Computed values

With DFT-r2SCAN, we obtain for Au₆SiBi₂ (Fm3̄m, cubic) a field gradient Vzz (Si) of 0.00 ×10²¹ V/m² and a field gradient Vzz (Bi) of 0.00 ×10²¹ V/m².
Calculations on Cu₃GeS₄ (Pmn2₁, orthorhombic) with DFT-r2SCAN yield a field gradient Vzz (Ge) of -0.23 ×10²¹ V/m², a field gradient's asymmetry (Ge) of 0.81, a quadrupole coupling size (Ge) of 1.09 MHz and a highest NQR line (Ge) of 0.172 MHz.
With DFT-r2SCAN, we obtain for Sc₂Fe₅AlB₂ (P4/mbm, tetragonal) a field gradient Vzz (Sc) of 1.09 ×10²¹ V/m², a field gradient's asymmetry (Sc) of 0.92, a quadrupole coupling size (Sc) of 5.81 MHz, a highest NQR line (Sc) of 1.13 MHz, a field gradient Vzz (Al) of 0.94 ×10²¹ V/m² and a field gradient's asymmetry (Al) of 0.00.
With r2SCAN+rVV10, we obtain for C₃₂H₂₈Br₂CuN₄ (P1̄, triclinic) a field gradient Vzz (Cu) of 3.28 ×10²¹ V/m², a field gradient's asymmetry (Cu) of 0.53, a quadrupole coupling size (Cu) of 17.4 MHz, a highest NQR line (Cu) of 9.13 MHz, a field gradient Vzz (Br) of 29.0 ×10²¹ V/m² and a field gradient's asymmetry (Br) of 0.35.
Calculations on Pd₂Bi₅ (C2/c, monoclinic) with r2SCAN+rVV10 yield a field gradient Vzz (Pd) of -0.71 ×10²¹ V/m², a field gradient's asymmetry (Pd) of 0.99, a quadrupole coupling size (Pd) of 11.4 MHz and a highest NQR line (Pd) of 3.01 MHz.
Calculations on Sr₆ScRu₂O₁₂ (C2/m, monoclinic) with DFT-r2SCAN yield a field gradient Vzz (Sc) of -2.14 ×10²¹ V/m², a field gradient's asymmetry (Sc) of 0.04, a quadrupole coupling size (Sc) of 11.4 MHz, a highest NQR line (Sc) of 2.44 MHz, a field gradient Vzz (Ru) of 4.41 ×10²¹ V/m² and a field gradient's asymmetry (Ru) of 0.81.
With DFT-r2SCAN, we obtain for LaRuRhP2 (I-4m2) a field gradient Vzz (La) of -3.03 ×10²¹ V/m², a field gradient's asymmetry (La) of 0.00, a quadrupole coupling size (La) of 15.1 MHz, a highest NQR line (La) of 3.24 MHz, a field gradient Vzz (Ru) of 0.00 ×10²¹ V/m² and a field gradient Vzz (Rh) of 2.16 ×10²¹ V/m².
With DFT-r2SCAN, we obtain for Ba3Au2 (R-3c) a field gradient Vzz (Ba) of 5.65 ×10²¹ V/m², a field gradient's asymmetry (Ba) of 0.49, a quadrupole coupling size (Ba) of 32.3 MHz and a highest NQR line (Ba) of 16.8 MHz.